With PET-OMat-S (machine-learned potential), we obtain for monoclinic Co5Cu3Al2 (space group Pm, monoclinic) a unit cell volume of 118.1 Å³, a number of formula units Z of 1 and a volume per atom of 11.81 Å³.
Calculations on CsK2Sc9Te12 (space group P-3m1) with r²SCAN+rVV10 yield a unit cell volume (24 atoms) of 701.5 Å³.
Calculations on orthorhombic Sc6GaSi2 (space group Immm, orthorhombic) with r2SCAN meta-GGA yield a unit cell volume (36 atoms) of 738.0 Å³ and a volume per atom of 20.50 Å³.
With SCAN, we obtain for monoclinic ZrWO4 (space group P21/c, monoclinic) a unit cell volume (Z = 4) of 279.6 Å³.
With r²SCAN+rVV10, we obtain for triclinic ZnAl2SnO6 (space group P1, triclinic) a unit cell volume of 816.0 Å³ and a number of atoms in the cell of 80.
With r2SCAN meta-GGA, we obtain for Ba2Zn (space group I4/mcm) a unit cell volume of 522.8 Å³ and a number of atoms in the cell of 12.
Calculations on tetragonal SrAuZn2Ga (space group I4mm, tetragonal) with DFT (PBEsol) yield a unit cell volume (Z = 2) of 202.2 Å³.
Calculations on orthorhombic ordered CdS0.2Se0.8 (space group Immm, orthorhombic) with r2SCAN meta-GGA yield a unit cell volume of 451.0 Å³ and a number of atoms in the cell of 20.
With r2SCAN meta-GGA, we obtain for Rb2K2OBr2 (space group I4/mmm) a unit cell volume (Z = 2) of 465.2 Å³.
Calculations on BiAlO3 (space group R-3c) with DFT (PBE) yield a unit cell volume (hexagonal axes) of 332.8 Å³, a number of formula units Z of 6 and a volume per atom of 11.09 Å³.
With r²SCAN+D3(BJ), we obtain for hexagonal InGaSe2 (space group P-6m2, hexagonal) a unit cell volume of 216.4 Å³ and a number of formula units Z of 2.
With DFT-LDA, we obtain for monoclinic In3PAsSb (space group Pm, monoclinic) a unit cell volume (12 atoms) of 344.0 Å³.
With DFT (PBE), we obtain for rhombohedral ordered Ta0.5Nb0.5Fe2Ga (space group R-3m, rhombohedral) a unit cell volume (hexagonal axes) of 309.9 Å³ and a number of atoms in the cell of 24.
With r2SCAN meta-GGA, we obtain for Co2GaGe2 (space group P-3m1) a unit cell volume (Z = 1) of 67.15 Å³.
With r2SCAN meta-GGA, we obtain for monoclinic Ga4SnSe7 (space group Pc, monoclinic) a unit cell volume (Z = 2) of 651.4 Å³ and a volume per atom of 27.14 Å³.
Calculations on tetragonal BaLa5S8 (space group I-4, tetragonal) with TM yield a unit cell volume of 677.3 Å³ and a number of atoms in the cell of 28.